First-principles data

| Formula | Space group | Theory | Bare Drude plasma energy [eV] | Unscreened plasma energy (minimum over polarisation directions) [eV] | Position of the lowest plasmon resonance [eV] | Negative of the ratio of the real to the imaginary part of the permittivity at 633 nm | Solar energy absorption of an opaque layer [%] | Luminous transmittance of a 10 nm thick film [%] |
|---|---|---|---|---|---|---|---|---|
| La2MgCo | C2/m | r2SCAN | 2.47 | 2.16 | 11.27 | 0.18 | 40 | 27 |